SrPtSn (P213, cubic) by LDA → unit cell volume 323.3 Å³, number of atoms in the cell 12, volume per atom 26.94 Å³
Y2As (P4/nmm) by LDA → unit cell volume 139.0 Å³, number of formula units Z 2
TlNb2CTe2 (P-3m1) by r²SCAN → unit cell volume (6 atoms) 129.8 Å³
WMoSe6 (P4mm, tetragonal) by PET-OMAD-S (machine-learned potential) → unit cell volume 256.7 Å³, number of formula units Z 1, volume per atom 32.09 Å³
In2S (P63/mmc, hexagonal) by PBEsol → unit cell volume 147.8 Å³, number of atoms in the cell 6
Cd2SSe (P-4m2, tetragonal) by r²SCAN → unit cell volume 108.7 Å³, number of atoms in the cell 4, volume per atom 27.18 Å³
CaZr2Ru2 (I4/mmm, tetragonal) by PBEsol → unit cell volume 214.3 Å³, number of atoms in the cell 10
LaAg2Zn2 (Fmmm, orthorhombic) by PBEsol → unit cell volume 401.5 Å³, number of formula units Z 4
CaPtGa (Pnma, orthorhombic) by PET-OMat-S (machine-learned potential) → unit cell volume 244.8 Å³, number of atoms in the cell 12
Sc2Si2S7 (C2/m, monoclinic) by MACE-MPA-0 (machine-learned potential) → unit cell volume 500.8 Å³, number of atoms in the cell 22
Zr2FeAs (P21/m) by r²SCAN → unit cell volume 145.3 Å³, number of atoms in the cell 8
Bi2Co2O5 (Pc, monoclinic) by r2SCAN+U+rVV10 → unit cell volume (Z = 2) 262.3 Å³